Compound  Symmetry  Method  Result
YRh2Ir  R-3m, No. 166  r2SCAN  volume of the conventional unit cell (hexagonal axes) 621.4 Å³; number of atoms in the cell 36
Co5Ni3  Cmmm, No. 65  EAM (force field)  volume of the conventional unit cell (16 atoms) 177.0 Å³; volume per atom 11.06 Å³
WRhCo2  P4/mmm, No. 123  PET-OMat-S (machine-learned potential)  volume of the conventional unit cell (Z = 1) 50.40 Å³
KSnBi  P6_3mc, No. 186  HSE06  volume of the conventional unit cell 234.0 Å³; number of formula units Z 2; volume per atom 39.00 Å³
Hf2SnBi3  P-4m2, No. 115  r2SCAN+SOC  volume of the conventional unit cell (6 atoms) 154.7 Å³
Co3RhTe4Br4  R3m  r2SCAN+rVV10  volume of the conventional unit cell (hexagonal axes) 859.9 Å³; number of formula units Z 3; volume per atom 23.89 Å³
Rb3Zr2I7  P2/m, No. 10  r2SCAN+rVV10  volume of the conventional unit cell 1919 Å³; number of atoms in the cell 48
CdGeP2  R3m, No. 160  PET-MAD-S 1.6 (machine-learned potential)  volume of the conventional unit cell (hexagonal axes, 12 atoms) 278.5 Å³